Crystal, Space group, Theory, Result
ScAuAg2, I4/mmm, optB88-vdW, unit cell volume 145.5 Å³; number of atoms in the cell 8
pyrite-type RuS2, -, DFT (r2SCAN), unit cell volume 178.7 Å³; number of atoms in the cell 12; volume per atom 14.89 Å³